DFT results

Task: estimate the PBEsol result for ordered AlTe₀.₅S₀.₅ [P4/mmm].
Answer: unit cell volume (4 atoms) 84.13 Å³

Q: What does PBEsol give for CuNi₃Al₄ [P4/mmm]?
A: The unit cell volume is 96.04 Å³, the number of atoms in the cell is 8 and the volume per atom is 12.00 Å³.

Q: What does r2SCAN+rVV10 give for RuSi2Se2 [P21/c]?
A: The unit cell volume is 179.5 Å³, the number of formula units Z is 2 and the volume per atom is 17.95 Å³.

Q: What does r2SCAN give for TaMnB₂ [Pnma]?
A: The unit cell volume is 155.8 Å³, the number of formula units Z is 4 and the volume per atom is 9.740 Å³.

Q: What does PET-OMat-S+D3(BJ) (machine-learned potential) give for Lu3GaInN5 [Imm2]?
A: The unit cell volume (20 atoms) is 249.0 Å³.

Q: What does r2SCAN give for Nb3V2Ge [Fd-3m]?
A: The unit cell volume is 1548 Å³ and the number of formula units Z is 16.

Task: estimate the PET-OMat-S (machine-learned potential) result for Mg2SnSiN4 [I-4].
Answer: unit cell volume 200.3 Å³ and number of formula units Z 2

Task: estimate the rev-vdW-DF2 result for Ga₃B₄N₄P₃ [R3m].
Answer: unit cell volume (hexagonal axes, 42 atoms) 477.8 Å³